r²SCAN+rVV10 predicts that K4(Se2)(SeH)2 (C2/m, #12) has an effective mass mn* for electrons 19° away from the c axis of 0.44 m_e, a conduction-band effective mass along b of 0.66 m_e and a me* at 19° from the (100) plane normal of 3.6 m_e.